DFT results

| crystal | space group | case | method | remark | result |
|---|---|---|---|---|---|
| CuW2O6 | Pmma | - | r²SCAN | - | calculated band gap 0.00 eV |
| ZrPt$_6$Cu | P4/mmm | - | EAM (force field) | - | shear modulus (Hill average) 38.88 GPa; Young's modulus (Hill average) 109.5 GPa; elastic constant C11 242.0 GPa; elastic constant C12 188.1 GPa; elastic constant C13 181.7 GPa; elastic constant C33 222.8 GPa |
| Be6TeS5 | P3m1 | - | r²SCAN | - | volume 15.8 Å³/atom |
| K$_2$WCl$_2$F$_4$ | C2/m | - | HSE | - | sizes of the largest moments within atomic spheres (W) 0.88 μB |
| CsHgTe | Immm | - | r²SCAN+rVV10 | - | calculated band gap 0.73 eV |
| AuInS | P2$_1$/c | T = 600 K | r²SCAN | - | median free path (heat carriers) 45 nm; median speed (heat carriers) 1.6 km/s; median lifetime (heat carriers) 24 ps |
| bismuth orthoborate (BiBO$_3$) | P2$_1$/c | missing Bi atom (VBi) | r²SCAN with HSE06 band edges | - | unpaired electrons (charge -2) 1; unpaired electrons (charge -3) 0.00 |
| BSe | - | sheet, two layers, turned 180°, Se over a hollow | LDA | - | calculated band gap 2.21 eV |
| K2PbCl8 | C2/m | - | r²SCAN+rVV10 | - | energy above hull 64 meV/atom; cohesive energy 2.69 eV/atom; density 2.67 g/cm³; formation energy with spin-orbit coupling -1.261 eV/atom |
| LiBaNpTe$_3$ | Cmcm | - | r²SCAN+rVV10 | - | net moment 0.00 μB/atom |
| Cd$_3$BeSe$_4$ | P$\bar{4}$3m | H interstitial defect ($\mathrm{H_{i}}$), in the growth limit that most favours this defect | r²SCAN+rVV10 with HSE06 band edges | - | formation energy with Fermi level at valence band top (charge +1) 0.56 eV; formation energy with Fermi level at valence band top (charge -1) 3.53 eV |
| MnCrN$_2$ | P6$_3$/mmc | - | r²SCAN | - | absorption of a small sphere in water (400 to 700 nm) 13 μm²/μm³; absorption of a small sphere in water (700 to 1350 nm) 5.3 μm²/μm³ |
| C9H9ClO3 | P21 | at 1.5 GPa | r²SCAN+D3(BJ) | - | lowest optical phonon at the zone centre (negative if imaginary) 40.12 cm⁻¹ |
| Ca$_2$SCl$_2$ | R$\bar{3}$m | - | r²SCAN+D3(BJ) | - | mean electron mass 0.80 m_e |
| Rb$_2$Na$_2$GeS$_4$ | C2/c | - | r²SCAN + spin-orbit coupling | - | r2SCAN gap with the coupling 2.91 eV |
| SnAs$_2$Se$_4$ | Cmcm | - | r²SCAN shifted to the HSE06 gap | - | calculated onset above band gap 0.45 eV; onset of direct absorption at 10 per μm 0.98 eV; direct absorption at 589 nm 73 per μm; efficiency of an ideal solar cell 0.5 μm thick by direct absorption 3.1 % |
| Mg3HgSe2Te2 | P3m1 | on the lattice of Cd3HgSe2Te2 | r²SCAN | - | calculated band gap 0.99 eV |
| double perovskite barium ytterbium niobate | - | - | r²SCAN | - | sizes of spin moments (with spin-orbit coupling, Yb) 0.86 μB; net spin moment (with spin-orbit coupling) 0.91 μB per formula unit |
| ZnBe$_3$Te$_4$ | C2 | - | TASK | - | calculated excess of the least direct gap over the band gap in TASK 0.07 eV |
| BaAg2As2 | I4/mmm | - | r²SCAN | - | permittivity at 633 nm (ε1) 5.7; permittivity at 633 nm (ε2) 12 |
| zircon-type yttrium orthoarsenate | - | missing O atom (VO), in the growth limit that most favours this defect | r²SCAN with HSE06 band edges | further charges may be stable | formation energy with Fermi level at valence band top (charge +2) -2.98 eV; formation energy with Fermi level at valence band top (charge +1) -1.25 eV; formation energy with Fermi level at valence band top (charge 0) 0.56 eV |
| Rb$_3$CeAc$_3$O$_8$ | R$\bar{3}$m | - | r²SCAN | - | electron density of states mass 33 m_e; effective density of conduction states at 300 K 4.7e+21 per cm³; distance to the next conduction band 0.23 eV; hole mass 1.8 m_e; hole density of states mass 3.6 m_e; effective density of valence states at 300 K 1.7e+20 per cm³ |
| ScZrCu$_6$ | Pmm2 | - | r²SCAN | - | electrons per atom (filled shells, Sc 3d) 2.0; band centre from the Fermi level (filled shells, Sc 3d) -2.39 eV; electrons per atom (filled shells, Zr 4d) 3.4; band centre from the Fermi level (filled shells, Zr 4d) -2.55 eV; electrons per atom (filled shells, Cu 3d) 9.7; band centre from the Fermi level (filled shells, Cu 3d) -3.31 eV |
| La$_2$Ir$_4$ZnP$_3$ | P$\bar{4}$m2 | - | r²SCAN | - | shear modulus 70.5 GPa; Young's modulus 187 GPa; Poisson ratio 0.33; density 11.7 g/cm³; hydrostatic bulk modulus 181 GPa; universal anisotropy index 0.13 |